Computed values

compound, theory, remark, result
PtSn2 (111)/Ag2BaGeS4 (100) interface, r2SCAN+rVV10, this method failed a lab check: work of separation, work of separation 0.438 J/m²
"BaS (100)/ScAuSn (110) interface, coincidence cell 2", r2SCAN+rVV10, -, work of separation 0.939 J/m²; shortest distance across 2.63 Å; interface dipole -2.27 eV